1. Rh1 Y6 Zn5 [Cmmm, No. 65]: r²SCAN maximum ρλ over the transport axes 22.2 ×10⁻¹⁶ Ω m²
2. Ni2Rh7 [P-31m]: r²SCAN maximum ρλ over the transport axes 11.5 ×10⁻¹⁶ Ω m²
3. Ba1 Ca2 Ga2 Ge2 [Immm, No. 71]: r²SCAN maximum ρλ over the transport axes 198 ×10⁻¹⁶ Ω m²
4. Ca4 Ni4 Sn3 [Cmcm, No. 63]: r²SCAN maximum ρλ over the transport axes 123 ×10⁻¹⁶ Ω m²
5. In2 La7 Pt2 [Imm2, No. 44]: r²SCAN maximum ρλ over the transport axes 59.5 ×10⁻¹⁶ Ω m²
6. Ag2 Sc2 Y1 [Cmcm, No. 63]: r²SCAN maximum ρλ over the transport axes 22.7 ×10⁻¹⁶ Ω m²
7. Sr4LaSe5 [I4/mmm]: r2SCAN+rVV10 maximum ρλ over the transport axes 390 ×10⁻¹⁶ Ω m²
8. Ag1 Ca1 In4 Mg2 [R$\bar{3}$m, No. 166]: r²SCAN maximum ρλ over the transport axes 16.3 ×10⁻¹⁶ Ω m²
9. Ir1 Ni3 V1 [Cm, No. 8]: r²SCAN maximum ρλ over the transport axes 13.6 ×10⁻¹⁶ Ω m², transport spin polarization P$_{t}$ 17 %
10. Ca1 N6 Y5 [C2/m, No. 12]: r²SCAN maximum ρλ over the transport axes 21.3 ×10⁻¹⁶ Ω m²
11. Ru3 Ta1 [P$\bar{6}$m2, No. 187]: r²SCAN maximum ρλ over the transport axes 12.0 ×10⁻¹⁶ Ω m²
12. Bi2 Ca2 P1 Sc2 [I4/mmm, No. 139]: r2SCAN+rVV10 maximum ρλ over the transport axes 172 ×10⁻¹⁶ Ω m²
13. Au4 Mg4 Sr3 [Immm, No. 71]: r²SCAN maximum ρλ over the transport axes 28.9 ×10⁻¹⁶ Ω m²
14. Cu1 Sr1 [P6$_{3}$/mmc, No. 194]: r2SCAN+rVV10 maximum ρλ over the transport axes 21.1 ×10⁻¹⁶ Ω m²
15. Ag5 Ga7 Sr1 [Imm2, No. 44]: r²SCAN maximum ρλ over the transport axes 21.2 ×10⁻¹⁶ Ω m²
16. Al6 Ir1 Pd5 [Immm, No. 71]: r²SCAN maximum ρλ over the transport axes 13.1 ×10⁻¹⁶ Ω m²
17. gallium-I: r²SCAN maximum ρλ over the transport axes 61.4 ×10⁻¹⁶ Ω m²
18. Ga1 Ni2 Sc3 [P4/mmm, No. 123]: r²SCAN maximum ρλ over the transport axes 14.4 ×10⁻¹⁶ Ω m²
19. Ho1 Ir1 Si1 [Pnma, No. 62]: r²SCAN maximum ρλ over the transport axes 35.9 ×10⁻¹⁶ Ω m²
20. Mg8Au2Al [Imm2]: r²SCAN maximum ρλ over the transport axes 16.2 ×10⁻¹⁶ Ω m²
21. As4 Pd1 Pt3 Sr2 [P$\bar{4}$m2, No. 115]: r²SCAN maximum ρλ over the transport axes 45.5 ×10⁻¹⁶ Ω m²
22. Cu1 Pr1 Sb2 [P4/nmm, No. 129]: r²SCAN maximum ρλ over the transport axes 92.8 ×10⁻¹⁶ Ω m²
23. S1 Si3 Zr5 [P6$_{3}$/mcm, No. 193]: r²SCAN maximum ρλ over the transport axes 36.9 ×10⁻¹⁶ Ω m²
24. Ba2 Hf1 N4 Nb1 [P4mm, No. 99]: r²SCAN maximum ρλ over the transport axes 30.7 ×10⁻¹⁶ Ω m²
25. La2 Pd1 Pt3 Sn2 [P3m1, No. 156]: r²SCAN maximum ρλ over the transport axes 20.6 ×10⁻¹⁶ Ω m²
26. Rh2 Sc3 Si4 [Pnma, No. 62]: r²SCAN maximum ρλ over the transport axes 59.9 ×10⁻¹⁶ Ω m²
27. Ag1 Zr2 [I4/mmm, No. 139]: r²SCAN maximum ρλ over the transport axes 17.8 ×10⁻¹⁶ Ω m²
28. Cr1 Ni6 Rh1 [P$\bar{6}$m2, No. 187]: r²SCAN maximum ρλ over the transport axes 12.2 ×10⁻¹⁶ Ω m², transport spin polarization P$_{t}$ 9 %
29. Al1 Mg3 [P6$_{3}$/mmc, No. 194]: r²SCAN maximum ρλ over the transport axes 10.1 ×10⁻¹⁶ Ω m²
30. Ag1 F6 Ra1 [R$\bar{3}$m, No. 166]: r²SCAN maximum ρλ over the transport axes 54.4 ×10⁻¹⁶ Ω m², transport spin polarization P$_{t}$ 100 %
31. I3 La5 Si5 [C2/m, No. 12]: r2SCAN+rVV10 maximum ρλ over the transport axes 353 ×10⁻¹⁶ Ω m²
32. Ca1 Ni1 Sn2 [Cmcm, No. 63]: r²SCAN maximum ρλ over the transport axes 20.5 ×10⁻¹⁶ Ω m²